Compound  Space group  Theory  Density of electronic states at ε_F [per eV per atom]
La3Cu2In9  Immm  r²SCAN  0.42
Hf2Mn3Al  R-3m  r²SCAN  0.78
Y4Mg3Ag  P4/mmm  r²SCAN  0.81
LaCu2Ga2  P4/nmm  r²SCAN  0.58
Sc2GeS  R-3m  r²SCAN  0.20
Zn3SnSb3  R-3  r²SCAN+rVV10  0.29
Ni9AlSn2  P4/mmm  r²SCAN  0.50
CaYPd6  P4/mmm  r²SCAN  0.65